Calculated properties

With DFT (r2SCAN), we obtain for NiPd3Sb2 (space group Ibam) a unit cell volume of 413.5 Å³, a number of atoms in the cell of 24 and a volume per atom of 17.23 Å³.

With DFT (r2SCAN), we obtain for YAlBN3 (space group P3m1) a unit cell volume (Z = 1) of 67.52 Å³.

With PET-OMat-S (machine-learned potential), we obtain for Au3Zn (space group R-3m) a unit cell volume (hexagonal axes) of 207.4 Å³, a number of formula units Z of 3 and a volume per atom of 17.28 Å³.

With PET-OMat-S (machine-learned potential), we obtain for bcc elemental tantalum a unit cell volume of 36.50 Å³ and a number of atoms in the cell of 2.

Calculations on LiCa3Fe12Ti16O48 (space group Cm) with r2SCAN+U yield a unit cell volume of 1669 Å³ and a number of formula units Z of 2.

Calculations on orthorhombic platinum monosilicide with SevenNet-l3i5 (machine-learned potential) yield a unit cell volume of 123.1 Å³ and a number of formula units Z of 4.

With DFT (PBE), we obtain for silver indium ditelluride (AgInTe2) (space group R3m) a unit cell volume (hexagonal axes) of 422.8 Å³ and a number of atoms in the cell of 12.

Calculations on thallium indium sulfide-III with DFT (PBEsol) yield a unit cell volume of 186.6 Å³ and a number of formula units Z of 2.

Calculations on LiSrBi2Br (space group Pmmn) with r2SCAN+rVV10 yield a unit cell volume of 288.3 Å³ and a number of formula units Z of 2.

Calculations on NbWPd2Si2 (space group P2_1/m) with DFT (r2SCAN) yield a unit cell volume (Z = 2) of 176.8 Å³ and a volume per atom of 14.73 Å³.

Calculations on rock salt calcium monosulfide with OFR2 yield a unit cell volume (Z = 4) of 179.3 Å³.

Calculations on hexagonal graphite (carbon) with optB88-vdW yield a unit cell volume of 34.94 Å³ and a number of atoms in the cell of 4.

Calculations on GdScSi (space group I4/mmm) with DFT (r2SCAN) yield a unit cell volume of 278.4 Å³ and a number of formula units Z of 4.

Calculations on Li2HfZn3 (space group P4/mmm) with DFT (r2SCAN) yield a unit cell volume (Z = 1) of 92.29 Å³.

With DFT (r2SCAN), we obtain for ScPdAg4 (space group F-43m) a unit cell volume (Z = 4) of 433.1 Å³.

With DFT (PBE), we obtain for B1 cadmium(II) selenide a unit cell volume (8 atoms) of 189.4 Å³.